Compound, Space group, Functional, Result
Y2RhSi3, P63/mmc, r2SCAN, ⟨V_Bader⟩(Y) 15.1 Å^3; ⟨V_Bader⟩(Rh) 23.6 Å^3; ⟨V_Bader⟩(Si) 20.1 Å^3
Mn3 P2, "C2/m, #12", r2SCAN, ⟨V_Bader⟩(Mn) 10.7 Å^3; ⟨V_Bader⟩(P) 17.9 Å^3
CsLi2I2Cl, Cmcm, r2SCAN+rVV10, ⟨V_Bader⟩(Cs) 41.6 Å^3; ⟨V_Bader⟩(Li) 3.8 Å^3; ⟨V_Bader⟩(I) 57.2 Å^3; ⟨V_Bader⟩(Cl) 38.9 Å^3
Ti2AuGa3, Imm2, r2SCAN, ⟨V_Bader⟩(Ti) 11.6 Å^3; ⟨V_Bader⟩(Au) 22.6 Å^3; ⟨V_Bader⟩(Ga) 16.5 Å^3
Mn1 Nb3 Se6, "P6322, #182", r2SCAN, ⟨V_Bader⟩(Mn) 11.8 Å^3; ⟨V_Bader⟩(Nb) 14.4 Å^3; ⟨V_Bader⟩(Se) 25.9 Å^3
Ba2CaPt, Pnna, r2SCAN, ⟨V_Bader⟩(Ba) 43.1 Å^3; ⟨V_Bader⟩(Ca) 40.9 Å^3; ⟨V_Bader⟩(Pt) 54.0 Å^3
C9H10ClCuNO3P, P-1, r2SCAN+rVV10, ⟨V_Bader⟩(N) 19.3 Å^3; ⟨V_Bader⟩(H) 5.6 Å^3; ⟨V_Bader⟩(Cu) 15.0 Å^3; ⟨V_Bader⟩(C) 9.9 Å^3; ⟨V_Bader⟩(P) 18.8 Å^3; ⟨V_Bader⟩(O) 16.5 Å^3
Mg5 Pt6 Rh1, "Immm, #71", r2SCAN, ⟨V_Bader⟩(Mg) 5.1 Å^3; ⟨V_Bader⟩(Rh) 16.7 Å^3; ⟨V_Bader⟩(Pt) 23.5 Å^3
Cu1 Sb3 V2, "P-4m2, #115", r2SCAN, ⟨V_Bader⟩(V) 11.8 Å^3; ⟨V_Bader⟩(Cu) 14.2 Å^3; ⟨V_Bader⟩(Sb) 24.3 Å^3
Ac2NpO6, Pnnm, r2SCAN+U, ⟨V_Bader⟩(Ac) 24.4 Å^3; ⟨V_Bader⟩(Np) 14.2 Å^3; ⟨V_Bader⟩(O) 18.0 Å^3
Rb2 S2, "P-62m, #189", r2SCAN+rVV10, ⟨V_Bader⟩(Rb) 29.5 Å^3; ⟨V_Bader⟩(S) 35.6 Å^3
Ga1 Ni14 Ti1, "P4/mmm, #123", r2SCAN, ⟨V_Bader⟩(Ti) 8.8 Å^3; ⟨V_Bader⟩(Ni) 11.0 Å^3; ⟨V_Bader⟩(Ga) 10.9 Å^3
Br1 Rh1 S1, "F-43m, #216", r2SCAN, ⟨V_Bader⟩(Rh) 15.0 Å^3; ⟨V_Bader⟩(S) 24.5 Å^3; ⟨V_Bader⟩(Br) 28.9 Å^3
Ge1 Hg1 S1, "Pmmn, #59", r2SCAN+rVV10, ⟨V_Bader⟩(Hg) 29.5 Å^3; ⟨V_Bader⟩(Ge) 17.2 Å^3; ⟨V_Bader⟩(S) 24.6 Å^3
I5 K2 Na3, "C2/m, #12", r2SCAN+rVV10, ⟨V_Bader⟩(K) 23.3 Å^3; ⟨V_Bader⟩(Na) 10.5 Å^3; ⟨V_Bader⟩(I) 59.0 Å^3
C12H12Cl3N2Sb, "P-1, #2", r2SCAN+rVV10, ⟨V_Bader⟩(N) 14.4 Å^3; ⟨V_Bader⟩(H) 6.3 Å^3; ⟨V_Bader⟩(C) 10.2 Å^3; ⟨V_Bader⟩(Sb) 19.8 Å^3; ⟨V_Bader⟩(Cl) 33.1 Å^3